Simulation summary

| Crystal | Symmetry | System | expt. | Method | Remark | Result |
|---|---|---|---|---|---|---|
| TaPt6Al | No. 123 | - | - | r2SCAN | - | electrons per atom (filled shells, Ta 5d) 3.7; band centre from the Fermi level (filled shells, Ta 5d) -4.51 eV; electrons per atom (filled shells, Pt 5d) 9.0; band centre from the Fermi level (filled shells, Pt 5d) -4.08 eV; electrons per atom (filled shells, Al 3p) 2.1; band centre from the Fermi level (filled shells, Al 3p) -5.23 eV |
| Y3Rh3Ga8 | No. 71 | - | - | r2SCAN | - | bulk modulus 105 GPa |
| Ni2TiO4 | No. 227 | - | - | r2SCAN+DMFT at 600 K, paramagnetic | - | instantaneous local moment by DMFT 1.897 μB; lasting local moment by DMFT 1.86 μB; paramagnet's gap by DMFT 4.1 eV |
| Tb2Ni6GaAl9 | No. 191 | - | - | PBEsol | - | bulk modulus 126 GPa |
| Sb2Te (0001) (P-3m1)/Yb (111) (Fm-3m) | - | - | - | r2SCAN+rVV10 | - | work of separation 1.38 J/m²; shortest distance across 3.01 Å |
| LiMnIrO6 | No. 5 | - | - | r2SCAN | - | magnetic moment 0.00 μB per atom |
| Y4NSeS2 | No. 10 | - | - | r2SCAN | - | interband ε2 (0.5 eV) 33; interband ε2 (0.75 eV) 29; interband ε2 (1 eV) 20; interband ε2 (1.25 eV) 16; interband ε2 (1.5 eV) 13; interband ε2 (2 eV) 6.9 |
| GaSiO3 | No. 162 | - | - | GW (G₀W₀@r2SCAN) | - | computed least direct gap 6.63 eV; quasiparticle weight at valence top 0.82; quasiparticle weight at conduction bottom 0.84; computed band gap with spin-orbit coupling 6.63 eV; computed least direct gap with spin-orbit coupling 6.63 eV |
| Pd2CoSn4 | No. 12 | - | - | PBEsol | - | volume 19.4 Å³ per atom |
| Nb2O5 (100) (C2/c) covered by CoAl2O4 (111) (Fd-3m) | - | - | - | r2SCAN+rVV10 with HSE06 band edges | - | valence offset (film less substrate) 2.26 eV; conduction offset (film less substrate) 3.24 eV |
| CuAlGeS4 | No. 82 | - | - | r2SCAN | - | bulk modulus 53 GPa |
| quaternary Heusler MnCoNiSn | F-43m | - | - | r2SCAN | - | electrons per atom (filled shells, Mn 3d) 5.6; band centre from the Fermi level (filled shells, Mn 3d) -3.09 eV; electrons per atom (filled shells, Co 3d) 7.9; band centre from the Fermi level (filled shells, Co 3d) -2.57 eV; electrons per atom (filled shells, Ni 3d) 8.9; band centre from the Fermi level (filled shells, Ni 3d) -2.67 eV |
| ZrTiAs2Te2 | No. 44 | - | - | r2SCAN | - | formation energy -0.87 eV per atom |
| Ni2RhZnC | No. 123 | - | - | r2SCAN | - | colour CIELAB (L*) 75; colour CIELAB (a*) 1; colour CIELAB (b*) -1; colour CIELAB (C*) 2 |
| Ca3NiPd8 | No. 166 | - | - | r2SCAN | - | bulk modulus 114 GPa |
| amorphous Zr47Al31Hf11Y11 oxynitride with 45% N | - | - | - | r2SCAN+rVV10 | a learned potential made the glass | mean Born charge (Al) 2.85 e; mean Born charge (Hf) 4.71 e; mean Born charge (N) -3.10 e; mean Born charge (O) -2.54 e; mean Born charge (Y) 3.90 e; mean Born charge (Zr) 4.79 e |
| MoSi2 (110) (I4/mmm)/PtIn2 (111) (Fm-3m) | - | - | - | r2SCAN+rVV10 | - | work of separation 1.87 J/m²; shortest distance across 2.62 Å; contact potential -0.103 eV |
| Ba3SiO | No. 74 | - | - | HSE06 | - | formation energy -1.29 eV per atom |
| amorphous Sb26Ge8S66 | - | - | - | r2SCAN+rVV10 | a learned potential made the glass | density 3.545 g/cm³; Young's modulus 18.033 GPa; mean coordination 2.513; mean bond length 2.396 Å; formation energy -0.184 eV/atom |
| Ti3TaPt2Al6 | Imm2 | neutral Ti-on-Al antisite (site 4 of 6), 24-atom cell | - | HSE06 | doubtful: the average over energy may be far from the value at the Fermi level itself, and can even change the other way | density of states within about 0.4 eV of the Fermi level 0.494 states/eV per atom |
| Ca2Cu3Zn4 | No. 69 | - | - | r2SCAN | - | nearest neighbours (Cu–Cu) 2.55 Å; nearest neighbours (Cu–Zn) 2.57 Å; nearest neighbours (Ca–Zn) 3.00 Å |
| Hf3Si | No. 221 | - | - | r2SCAN | - | shear modulus 62.9 GPa; Young's modulus 162 GPa; Poisson ratio 0.29; density 12.2 g/cm³; hydrostatic bulk modulus 127 GPa; universal anisotropy index 1.3 |
| forsterite (Mg2SiO4) | - | - | band gap 8.7 eV (forsterite, 300 K, normal-incidence specular reflectance) | GW (G₀W₀@r2SCAN) | - | computed band gap 8.39 eV |
| Ca2CoSi2O7 | No. 113 | - | - | r2SCAN+U and HSE06 | - | strongest infrared line 909 cm-1; strongest infrared line's intensity 1530 km/mol; total infrared intensity 7330 km/mol; highest polar longitudinal frequency 1090 cm-1 |